Calculated properties

| compound | space group | method | result |
|---|---|---|---|
| Ti2SeS3 | #6 | r²SCAN+rVV10 | field gradient Vzz (Se) -4.76 ×10²¹ V/m²; field gradient's asymmetry (Se) 0.63 |
| C13H11CuN3O6 | #2 | r²SCAN+rVV10 | field gradient Vzz (Cu) -11.1 ×10²¹ V/m²; field gradient's asymmetry (Cu) 0.43; quadrupole coupling size (Cu) 58.9 MHz; highest NQR line (Cu) 30.3 MHz |
| RaSr2F6 | #139 | r2SCAN meta-GGA | field gradient Vzz (Ra) -29.0 ×10²¹ V/m²; field gradient's asymmetry (Ra) 0.00; field gradient Vzz (Sr) 1.72 ×10²¹ V/m²; field gradient's asymmetry (Sr) 0.00; quadrupole coupling size (Sr) 12.7 MHz; highest NQR line (Sr) 2.11 MHz |
| Ca2Co5B4 | #69 | r2SCAN meta-GGA | field gradient Vzz (Ca) 3.77 ×10²¹ V/m²; field gradient's asymmetry (Ca) 0.87; quadrupole coupling size (Ca) 3.72 MHz; highest NQR line (Ca) 0.733 MHz; field gradient Vzz (B) 0.67 ×10²¹ V/m²; field gradient's asymmetry (B) 0.35 |
| NbFe4Cu | F-43m | r2SCAN meta-GGA | field gradient Vzz (Nb) 0.00 ×10²¹ V/m²; field gradient Vzz (Fe) -7.27 ×10²¹ V/m²; field gradient's asymmetry (Fe) 0.00; field gradient Vzz (Cu) 0.00 ×10²¹ V/m² |
| PdC10N2H10Cl4 | #12 | r²SCAN+rVV10 | field gradient Vzz (N) 1.71 ×10²¹ V/m²; field gradient's asymmetry (N) 0.13; quadrupole coupling size (N) 0.845 MHz; highest NQR line (N) 0.661 MHz; field gradient Vzz (Cl) 17.0 ×10²¹ V/m²; field gradient's asymmetry (Cl) 0.06 |
| C4H7N3O4S | P21/c | r²SCAN+rVV10 | field gradient Vzz (S) 5.33 ×10²¹ V/m²; field gradient's asymmetry (S) 0.36; quadrupole coupling size (S) 8.94 MHz; highest NQR line (S) 4.56 MHz |
| Sr3Pt8Ga | #160 | r2SCAN meta-GGA | field gradient Vzz (Ga) -6.20 ×10²¹ V/m²; field gradient's asymmetry (Ga) 0.00; quadrupole coupling size (Ga) 25.6 MHz; highest NQR line (Ga) 12.8 MHz |
| Sc2NiIrAl4 | #38 | r2SCAN meta-GGA | field gradient Vzz (Ni) 1.79 ×10²¹ V/m²; field gradient's asymmetry (Ni) 0.93; quadrupole coupling size (Ni) 7.02 MHz; highest NQR line (Ni) 3.99 MHz |
| Cs2SiTe4 | C2/m | r²SCAN+rVV10 | field gradient Vzz (Si) -2.32 ×10²¹ V/m²; field gradient's asymmetry (Si) 0.19 |
| Bi(AsF6)F2 | #11 | r²SCAN+rVV10 | field gradient Vzz (Bi) 15.3 ×10²¹ V/m²; field gradient's asymmetry (Bi) 0.35; quadrupole coupling size (Bi) 156 MHz; highest NQR line (Bi) 25.7 MHz; field gradient Vzz (As) 5.01 ×10²¹ V/m²; field gradient's asymmetry (As) 0.55 |
| Pu2Pt2Sn | P4/mbm | r2SCAN meta-GGA | field gradient Vzz (Sn) 6.82 ×10²¹ V/m²; field gradient's asymmetry (Sn) 0.00 |
| WMo2Te2Se4 | #156 | r²SCAN+rVV10 | field gradient Vzz (W) -12.2 ×10²¹ V/m²; field gradient's asymmetry (W) 0.00 |
| Tl3ScPu3S8 | #166 | r²SCAN+rVV10 | field gradient Vzz (Tl) -7.61 ×10²¹ V/m²; field gradient's asymmetry (Tl) 0.20; field gradient Vzz (Sc) 0.40 ×10²¹ V/m²; field gradient's asymmetry (Sc) 0.00; quadrupole coupling size (Sc) 2.11 MHz; highest NQR line (Sc) 0.452 MHz |
| C8H4FN3O3 | #2 | r²SCAN+rVV10 | field gradient Vzz (F) 28.0 ×10²¹ V/m²; field gradient's asymmetry (F) 0.30 |
| TlTcCl4 | #2 | r²SCAN+rVV10 | field gradient Vzz (Tl) 5.09 ×10²¹ V/m²; field gradient's asymmetry (Tl) 0.31; field gradient Vzz (Tc) 22.3 ×10²¹ V/m²; field gradient's asymmetry (Tc) 0.11; quadrupole coupling size (Tc) 69.6 MHz; highest NQR line (Tc) 11.6 MHz |
| Rb2Pb2Te2Se | #12 | r²SCAN+rVV10 | field gradient Vzz (Rb) 4.90 ×10²¹ V/m²; field gradient's asymmetry (Rb) 0.47; quadrupole coupling size (Rb) 15.8 MHz; highest NQR line (Rb) 8.19 MHz; field gradient Vzz (Pb) 13.4 ×10²¹ V/m²; field gradient's asymmetry (Pb) 0.62 |
| NpH2Br6 | #58 | r²SCAN+rVV10 | field gradient Vzz (H) 0.56 ×10²¹ V/m²; field gradient's asymmetry (H) 0.03; quadrupole coupling size (H) 0.039 MHz; highest NQR line (H) 0.029 MHz |
| La2Pd3Al4Ge | #115 | r2SCAN meta-GGA | field gradient Vzz (La) 6.84 ×10²¹ V/m²; field gradient's asymmetry (La) 0.94; quadrupole coupling size (La) 34.1 MHz; highest NQR line (La) 6.61 MHz; field gradient Vzz (Ge) -11.1 ×10²¹ V/m²; field gradient's asymmetry (Ge) 0.00 |
| MoMnRh2 | I4/mmm | r2SCAN meta-GGA | field gradient Vzz (Mo) 2.39 ×10²¹ V/m²; field gradient's asymmetry (Mo) 0.00; quadrupole coupling size (Mo) 1.27 MHz; highest NQR line (Mo) 0.382 MHz; field gradient Vzz (Mn) 0.09 ×10²¹ V/m²; field gradient's asymmetry (Mn) 0.00 |
| TiTaP2 | #164 | r2SCAN meta-GGA | field gradient Vzz (Ti) -3.44 ×10²¹ V/m²; field gradient's asymmetry (Ti) 0.00; quadrupole coupling size (Ti) 20.6 MHz; highest NQR line (Ti) 4.41 MHz; field gradient Vzz (Ta) -19.8 ×10²¹ V/m²; field gradient's asymmetry (Ta) 0.00 |
| V4Cr5Al | #123 | r2SCAN meta-GGA | field gradient Vzz (Al) -0.89 ×10²¹ V/m²; field gradient's asymmetry (Al) 0.00; quadrupole coupling size (Al) 3.14 MHz; highest NQR line (Al) 0.942 MHz |
| SrNi6As2 | #123 | r2SCAN meta-GGA | field gradient Vzz (Sr) -2.99 ×10²¹ V/m²; field gradient's asymmetry (Sr) 0.00; quadrupole coupling size (Sr) 22.0 MHz; highest NQR line (Sr) 3.67 MHz; field gradient Vzz (As) 5.43 ×10²¹ V/m²; field gradient's asymmetry (As) 0.00 |
| Fe2Ni2Ir | #12 | r2SCAN meta-GGA | field gradient Vzz (Fe) -1.39 ×10²¹ V/m²; field gradient Vzz (Ni) -1.70 ×10²¹ V/m²; field gradient's asymmetry (Ni) 0.62; quadrupole coupling size (Ni) 6.67 MHz; highest NQR line (Ni) 3.55 MHz |
| YSc3Ir2 | Pmc21 | r2SCAN meta-GGA | field gradient Vzz (Y) -1.49 ×10²¹ V/m²; field gradient's asymmetry (Y) 0.88 |
| Rh3PdPt4 | #139 | r2SCAN meta-GGA | field gradient Vzz (Pd) -0.66 ×10²¹ V/m²; field gradient's asymmetry (Pd) 0.00; quadrupole coupling size (Pd) 10.5 MHz; highest NQR line (Pd) 3.14 MHz |
| Na3PbIn3O8 | R-3m | r2SCAN meta-GGA | field gradient Vzz (Na) 0.37 ×10²¹ V/m²; field gradient's asymmetry (Na) 0.75; quadrupole coupling size (Na) 0.939 MHz; highest NQR line (Na) 0.512 MHz; field gradient Vzz (Pb) 13.0 ×10²¹ V/m²; field gradient's asymmetry (Pb) 0.00 |
| Hf4Zr2Ga3N3 | C2/c | r2SCAN meta-GGA | field gradient Vzz (Zr) 2.36 ×10²¹ V/m²; field gradient's asymmetry (Zr) 0.30; quadrupole coupling size (Zr) 10.1 MHz; highest NQR line (Zr) 2.96 MHz |
| YAg2In | #194 | r2SCAN meta-GGA | field gradient Vzz (Y) -1.46 ×10²¹ V/m²; field gradient's asymmetry (Y) 0.00; field gradient Vzz (Ag) -1.33 ×10²¹ V/m²; field gradient's asymmetry (Ag) 0.00; field gradient Vzz (In) 14.8 ×10²¹ V/m²; field gradient's asymmetry (In) 0.00 |
| SrPt3Si2 | #194 | r2SCAN meta-GGA | field gradient Vzz (Sr) -3.00 ×10²¹ V/m²; field gradient's asymmetry (Sr) 0.00; quadrupole coupling size (Sr) 22.1 MHz; highest NQR line (Sr) 3.69 MHz; field gradient Vzz (Si) 3.22 ×10²¹ V/m²; field gradient's asymmetry (Si) 0.00 |
| TaNiPt6 | Fmmm | r2SCAN meta-GGA | field gradient Vzz (Ta) 11.0 ×10²¹ V/m²; quadrupole coupling size (Ta) 845 MHz; highest NQR line (Ta) 180 MHz; field gradient Vzz (Ni) -4.26 ×10²¹ V/m² |
| C15H14InNOS | P-1 | r²SCAN+rVV10 | field gradient Vzz (S) 17.1 ×10²¹ V/m²; field gradient's asymmetry (S) 0.78; quadrupole coupling size (S) 28.7 MHz; highest NQR line (S) 15.7 MHz |